Computed values

Crystal; Symmetry; Functional; Result
Y2ScAgN; #123; r²SCAN; "per-atom electron population of the occupied Y(4d) states 2.0; occupied Y 4d band center relative to the Fermi level -1.98 eV; per-atom electron population of the occupied Sc(3d) states 1.6; occupied Sc 3d band center relative to the Fermi level -2.11 eV; per-atom electron population of the occupied Ag(4d) states 9.7; occupied Ag 4d band center relative to the Fermi level -4.81 eV"
Ba8As3PI4; R-3m; r2SCAN+rVV10; "per-atom electron population of the occupied P(3p) states 5.0; barycentre of the filled part of the P 3p band referenced to the valence band edge E_v -0.36 eV; per-atom electron population of the occupied I(5p) states 5.7; barycentre of the filled part of the I 5p band referenced to the valence band edge E_v -3.52 eV"
fcc Fe23B6; -; r²SCAN; "per-atom electron population of the occupied Fe(3d) states 6.7; occupied Fe 3d band center relative to the Fermi level -2.78 eV; per-atom electron population of the occupied B(2p) states 2.9; occupied B 2p band center relative to the Fermi level -4.42 eV"
ZrVGa; Pnma; r²SCAN; "per-atom electron population of the occupied Ga(4p) states 2.6; occupied Ga 4p band center relative to the Fermi level -2.24 eV"
Sn3GeO5; #4; r²SCAN; "per-atom electron population of the occupied Sn(5s) states 1.6; barycentre of the filled part of the Sn 5s band referenced to the valence band edge E_v -4.77 eV; per-atom electron population of the occupied Sn(5p) states 1.2; barycentre of the filled part of the Sn 5p band referenced to the valence band edge E_v -3.86 eV; per-atom electron population of the occupied Ge(4s) states 0.6; barycentre of the filled part of the Ge 4s band referenced to the valence band edge E_v -9.01 eV"
TlRu2(P2O7)2; #2; r²SCAN; "per-atom electron population of the occupied Tl(6s) states 1.9; barycentre of the filled part of the Tl 6s band referenced to the valence band edge E_v -3.33 eV; per-atom electron population of the occupied Tl(6p) states 0.4; barycentre of the filled part of the Tl 6p band referenced to the valence band edge E_v -5.21 eV; per-atom electron population of the occupied Ru(4d) states 6.0; barycentre of the filled part of the Ru 4d band referenced to the valence band edge E_v -3.17 eV"
Sr5AuZn4; #123; r²SCAN; "per-atom electron population of the occupied Au(5d) states 9.9; occupied Au 5d band center relative to the Fermi level -4.48 eV; per-atom electron population of the occupied Zn(3d) states 10; occupied Zn 3d band center relative to the Fermi level -7.20 eV"
InSiS3; #12; r2SCAN+rVV10; "per-atom electron population of the occupied In(5s) states 1.1; barycentre of the filled part of the In 5s band referenced to the valence band edge E_v -4.98 eV; per-atom electron population of the occupied In(5p) states 1.6; per-atom electron population of the occupied Si(3p) states 2.2; per-atom electron population of the occupied S(3p) states 4.6; barycentre of the filled part of the S 3p band referenced to the valence band edge E_v -2.85 eV"
Sc3Pd12Sn; #123; r²SCAN; "per-atom electron population of the occupied Sn(5p) states 2.4; occupied Sn 5p band center relative to the Fermi level -4.29 eV"
NbMoCo6; P-6m2; r²SCAN; "per-atom electron population of the occupied Nb(4d) states 4.4; occupied Nb 4d band center relative to the Fermi level -3.28 eV; per-atom electron population of the occupied Mo(4d) states 5.3; occupied Mo 4d band center relative to the Fermi level -3.42 eV; per-atom electron population of the occupied Co(3d) states 7.9; occupied Co 3d band center relative to the Fermi level -2.13 eV"
W5RuPt4; #123; r²SCAN; "per-atom electron population of the occupied W(5d) states 4.9; occupied W 5d band center relative to the Fermi level -3.21 eV; per-atom electron population of the occupied Ru(4d) states 7.2; occupied Ru 4d band center relative to the Fermi level -3.12 eV; per-atom electron population of the occupied Pt(5d) states 8.8; occupied Pt 5d band center relative to the Fermi level -4.62 eV"
Sc8CAs3Se3; #166; r²SCAN; "per-atom electron population of the occupied As(4p) states 4.1; occupied As 4p band center relative to the Fermi level -3.29 eV; per-atom electron population of the occupied Se(4p) states 4.8; occupied Se 4p band center relative to the Fermi level -4.81 eV"
La12Co5Ge; #71; r²SCAN; "per-atom electron population of the occupied Ge(4s) states 1.5; occupied Ge 4s band center relative to the Fermi level -8.00 eV; per-atom electron population of the occupied Ge(4p) states 3.0; occupied Ge 4p band center relative to the Fermi level -1.83 eV"
La2RuRh3P4; #115; r²SCAN; "per-atom electron population of the occupied La(5d) states 2.3; occupied La 5d band center relative to the Fermi level -3.14 eV; per-atom electron population of the occupied La(4f) states 0.2; occupied La 4f band center relative to the Fermi level -2.24 eV; per-atom electron population of the occupied Ru(4d) states 7.4; occupied Ru 4d band center relative to the Fermi level -2.78 eV"
Cs2TeF7; C2/c; r²SCAN; "per-atom electron population of the occupied Cs(5p) states 6.0; barycentre of the filled part of the Cs 5p band referenced to the valence band edge E_v -6.86 eV; per-atom electron population of the occupied Te(5s) states 1.3; barycentre of the filled part of the Te 5s band referenced to the valence band edge E_v -9.36 eV; per-atom electron population of the occupied Te(5p) states 1.2; barycentre of the filled part of the Te 5p band referenced to the valence band edge E_v -6.77 eV"
Sr2PdCu4Si3; #115; r²SCAN; "per-atom electron population of the occupied Pd(4d) states 9.5; occupied Pd 4d band center relative to the Fermi level -2.90 eV; per-atom electron population of the occupied Cu(3d) states 9.7; occupied Cu 3d band center relative to the Fermi level -3.30 eV; per-atom electron population of the occupied Si(3p) states 3.5; occupied Si 3p band center relative to the Fermi level -2.73 eV"